Computed values

Crystal  Symmetry  Case  Theory  Remark  Magnetic moment [μ_B/atom]  expt.
CsCoO2  Fd-3m  -  DFT-LDA  -  0.42  -
Sc4Y3LaO12  No. 6  -  r2SCAN+rVV10  -  0.00  -
Ti5La4Si4O22  No. 12  -  DFT (r2SCAN)  the magnetic order is undecided  0.00  -
SrTl2Se2  No. 166  -  HSE06+D3  -  0.00  -
Zn5Pt2Ti4  No. 10  -  DFT (r2SCAN)  -  0.01  -
Co3FeSr2Si4  No. 8  -  DFT (r2SCAN)  -  0.00  -
Dy3AlS6  Cmc21  -  HSE06+D3  4f moments left out  0.00  -
CuNiCo  No. 129  -  revTPSS  -  0.73  -
CoTeO4  No. 10  -  r2SCAN+U+rVV10  -  0.00  -
IrBaK2O4  No. 119  under biaxial strain of +2% in the (001) plane, other dimensions fixed  hybrid DFT (HSE06)  -  0.00  -
Fe6NbTi5  No. 71  -  DFT (r2SCAN)  -  0.30  -
HgMn2MgSTe3  No. 6  -  hybrid DFT (HSE06)  not the ground state  1.25  -
B2 cobalt aluminide  -  -  r2SCAN+D3  in its own antiferromagnetic order  0.00  -
AlB2-type MnB2  P6/mmm  -  B3LYP  in its own antiferromagnetic order  0.00  saturation moment per atom = 0.0833 μB (AlB2 type, bulk magnetic measurements)
magnetite (iron(II,III) oxide)  -  under an applied pressure of 10 GPa  r2SCAN+rVV10  doubtful: the run may have ended in a false, metastable or unconverged electronic or spin state  2.00  Fe3O4 (inverse spinel, Fd-3m) at ambient pressure: saturation moment per atom = 0.581 μB (extrapolated to 0 K from magnetization above 120 K)
K4CuNi3F12  Im-3m  -  r2SCAN+U  -  0.05  -